First-principles data

[r2SCAN] tetragonal YZrSb (P4/nmm): volume = 26 Å³/atom
[r2SCAN+rVV10] TiTe2–single-layer GaTe interface: unrelaxed work of separation = 0.228 J/m², spacing = 3.77 Å, work function of the contact = 5.02 eV, change of vacuum level on adding the sheet = -0.203 eV
[r2SCAN] cubic BaSrPdAu (F-43m): volume = 29 Å³/atom
[HSE06] zinc blende GaAs (F-43m), C_As-V_As (remark: v_As can rearrange into a lower defect): binding energy (positive if they attract) (Fermi level at the valence band's top) = 0.95 eV, binding energy (positive if they attract) (Fermi level at mid-gap) = 0.52 eV, binding energy (positive if they attract) (Fermi level at the conduction band's bottom) = -0.17 eV, binding energy (positive if they attract) (between neutral defects) = 1.47 eV
[PBEsol] monoclinic Pd3Cu21Ag2Au10 (C2/m): density = 13.09 g/cm³, energy above competing phases = 29 meV/atom, states at Fermi level = 0.27 per eV per atom
[r2SCAN+U+rVV10 shifted to the HSE06 gap] tetragonal Sr2CrO3Br (P4/nmm): onset of direct absorption at 1 per μm = 3.85 eV, calculated onset above band gap = 0.11 eV, onset of direct absorption at 10 per μm = 5.47 eV, direct absorption at 589 nm = 0.00 per μm, efficiency of an ideal solar cell 0.5 μm thick by direct absorption = 0.1 %
[r2SCAN+U] monoclinic TlMo3O8 (C2/m): volume = 18 Å³/atom
[DD-RSH-CAM] orthorhombic Cd2SSe (Pmm2): calculated widest gap near the Fermi level = 1.812 eV, calculated gap between filled and empty levels = 1.812 eV
[r2SCAN] trigonal Cu2Al3 (P-3m1): mean on site force constant (Cu) = 112 N/m, mean on site force constant (Al) = 118 N/m
[r2SCAN] tetragonal In2P3N7 (P-421m): volume = 11 Å³/atom
[revTPSS] trigonal In2Ga5AlAs8 (P3m1) (remark: doubtful: it includes the strain energy of another functional's geometry): formation energy = -0.3 eV/atom
[r2SCAN + spin-orbit coupling] ScIr3B4 (P63/m), electrons (remark: The undoped crystal's own electrons and holes change the coefficient by 10 μV/K or more up to 10²¹ per cm³ at 300 K, up to 10²¹ at 600 K and up to 10²¹ at 900 K, and the second set's often at heavier doping and lower temperature too. Those values, of which some even have their sign reversed, hang on the overlap, and on giving electrons and holes the same relaxation time. r2SCAN can close a real gap. HSE06 gives these bands no gap): Seebeck coefficient at 300 K (doping 1e+18 per cm³) = 27 μV/K, Seebeck coefficient at 300 K (doping 1e+19 per cm³) = 27 μV/K, Seebeck coefficient at 300 K (doping 1e+20 per cm³) = 28 μV/K, Seebeck coefficient at 300 K (doping 1e+21 per cm³) = -12 μV/K
[r2SCAN] Pd12Cu3In (P4/mmm): electrons per atom (filled shells, In 5p) = 1.9, band centre from the Fermi level (filled shells, In 5p) = -3.76 eV
[optB88-vdW] tetragonal Ca4PdZn (P4/mmm): density of states within about 0.2 eV of the Fermi level = 0.699 states/eV per atom
[r2SCAN + spin-orbit coupling] Cs2Li2ZnF6 (R-3m): valence spin splitting = 0.00 meV, valence spin splitting coefficient α = 0.00 eV Å, conduction spin splitting = 0.00 meV, conduction spin splitting coefficient α = 0.00 eV Å
[r2SCAN] TaRhB (Cmcm): unscreened plasma energy of free electrons = 4.76 eV, least unscreened plasma energy over polarisations = 2.61 eV, lowest plasmon = 21.48 eV, sunlight absorbed by an opaque piece = 40 %, daylight through a 10 nm film = 19 %, width of hyperbolic range = 0.00 eV